## NaTl3Mn2Br9 (P-3m1)
r²SCAN+U+rVV10 results
Bader partial charge averaged over Na sites: 0.86 e
Bader partial charge averaged over Tl sites: 0.77 e
Bader partial charge averaged over Mn sites: 1.40 e
Bader partial charge averaged over Br sites: -0.66 e

## Mg4TeSe3 (R3m), substitutional F impurity at the Se site (F_Se), site 3a at 0 0 0.81
HSE06 results
(1+/0) charge transition level above the VBM: 2.01 eV
(1+/0) charge transition level below the CBM: 0.44 eV
(0/1-) charge transition level above the VBM: 2.11 eV
(0/1-) charge transition level below the CBM: 0.35 eV

## CdSiN2 (I-42d)
GW (G0W0@r²SCAN) results
calculated direct gap Eg^dir: 3.84 eV
Z factor at the valence band edge: 0.78
quasiparticle weight at the conduction band minimum: 0.82
bandgap calculated with spin–orbit coupling (SOC): 3.27 eV
calculated lowest direct bandgap including spin-orbit interaction: 3.84 eV

## YIrSi3 (I4mm), electrons
HSE06 + SOC results
thermopower S with 1e+18 carriers/cm³ at 300 K: 1 μV K⁻¹
thermopower S with 1e+19 carriers/cm³ at 300 K: 1 μV K⁻¹
thermopower S with 1e+20 carriers/cm³ at 300 K: 1 μV K⁻¹
thermopower S with 1e+21 carriers/cm³ at 300 K: 1 μV K⁻¹

## La3Gd5O12 (I212121), at 300 K
r2SCAN results
a-axis phonon thermal conductivity κph: 6.6 W/mK
κph ∥ b: 6.4 W/mK
lattice part of the thermal conductivity along c: 6.7 W/mK

## Mg2CuSi (Amm2)
r2SCAN results
unscreened Drude plasma energy: 6.42 eV
minimum unscreened plasma energy over polarizations: 4.89 eV
lowest bulk plasmon energy: 13.96 eV
fraction of incident sunlight absorbed by an opaque specimen: 35 %
VLT (10 nm film): 16 %
bandwidth of hyperbolic dispersion: 0.42 eV

## W2Rh9Ga (P4/mmm)
r2SCAN results
distance between the nearest tungsten and rhodium atoms: 2.62 Å
closest Rh–Rh contact distance: 2.69 Å
distance between the nearest rhodium and gallium atoms: 2.71 Å

## AgPa3N4S2 (R3m)
HSE06 results
calculated band-gap energy: 2.39 eV

## CsAg2VO4 (I-42m)
r2SCAN results
Bader partial charge averaged over Cs sites: 0.84 e
Bader partial charge averaged over Ag sites: 0.67 e
Bader partial charge averaged over V sites: 2.22 e
Bader partial charge averaged over O sites: -1.10 e

## cesium scandium molybdate (P-3m1), O vacancy (V_O), site 6i at 0.17 0.83 0.35
r²SCAN with HSE06 band edges results
remark: further charges may be stable
unpaired-electron count n_unp at a net charge of +2: 0.00
unpaired-electron count n_unp at a net charge of +1: 1
unpaired-electron count n_unp at a net charge of 0: 0.00

## Sn4SeS4 (I4/m)
MACE-MPA-0 (machine-learned potential) results
elastic tensor component C44: 11.85 GPa
Γ-point frequency of the computational cell's topmost phonon branch: 179.1 1/cm
E_mix (ref. Sn4S5 and Sn4Se5, both I4/m): -1.572 meV per atom
polycrystalline Poisson's ratio ν (Hill average): 0.344
polycrystalline longitudinal sound velocity: 3.785 km s⁻¹
speed of sound (shear waves, polycrystal): 1.847 km s⁻¹

## In3As2 (R-3m)
r²SCAN+D3(BJ) results
electronic density of states near the Fermi level (within about 0.2 eV): 0.285 states/eV per atom

## V5W4Ru, (101)-oriented film, about 9 Å thick ({510} on the underlying cubic axes), with Ta for the outermost V
HISS results
work function Φ: 3.84 eV

## YRh2Zn3 (Cmcm)
r2SCAN results
electric field gradient Vzz at Y: -8.08 ×10²¹ V/m²
Y-site field-gradient asymmetry parameter: 0.11
electric field gradient Vzz at Rh: -12.4 ×10²¹ V/m²
Rh-site field-gradient asymmetry parameter: 0.29

## RbCaAcCl6 (P-31c)
r²SCAN+rVV10 results
average Bader volume of Rb: 29.1 Å3
average Bader volume of Ca: 13.1 Å3
average Bader volume of Ac: 25.0 Å3
average Bader volume of Cl: 38.5 Å3

## cubic CuI(111)A/hexagonal CdSe(10-10) heterostructure
r²SCAN+rVV10 with HSE06 band edges results
barrier height for holes going from CuI to CdSe: 0.506 eV
barrier height for electrons going from CdSe to CuI: 1.60 eV

## CaLaGa3O7 (Cmm2)
r2SCAN results
bulk modulus of elasticity: 108 GPa

## Fm-3m Cu(110) on Fm-3m BaTe(100), fit 2
r²SCAN+rVV10 with HSE06 band edges results
remark: this method failed a lab check: a barrier's change between two metals on one substrate
φBn: 0.224 eV
φBp: 1.82 eV

## BaCa (Cmmm)
PBEsol results
lowest zone-centre optic mode frequency (negative when imaginary): 52.30 1/cm
electron-phonon coupling parameter: 0.341
conduction-electron mean free path at 300 K: 6.516 nm

## Nb2Ru3Si2 (R3m), holes
HSE06 + SOC results
thermopower S with 1e+18 carriers/cm³ at 600 K: 601 μV K⁻¹
thermopower S with 1e+19 carriers/cm³ at 600 K: 457 μV K⁻¹
thermopower S with 1e+20 carriers/cm³ at 600 K: 268 μV K⁻¹
thermopower S with 1e+21 carriers/cm³ at 600 K: 132 μV K⁻¹

## Li4PmDy3Se8 (R-3m)
r2SCAN results
mh* (ab plane): 1.9 m0
hole effective mass along the c axis: 0.35 m0

## LaIn3 (Pm-3m)
r2SCAN results
1D u_rms(La) at 298 K: 0.085 Å
1D u_rms(In) at 298 K: 0.118 Å

## HfTi5Fe6 (Cmmm)
r2SCAN results
G: 112 GPa
tensile modulus: 283 GPa
lateral contraction ratio ν: 0.26
density: 7.94 g/cm³
bulk modulus (K): 200 GPa
universal elastic anisotropy index: 0.37

## CuPdSbS3 (P212121), substitutional vanadium impurity at the Cu site
r²SCAN with HSE06 band edges results
remark: further charges may be stable
(2+/1+) charge transition level above the VBM: 0.76 eV
(2+/1+) charge transition level below the CBM: 0.58 eV
(1+/0) charge transition level above the VBM: 1.28 eV
(1+/0) charge transition level below the CBM: 0.07 eV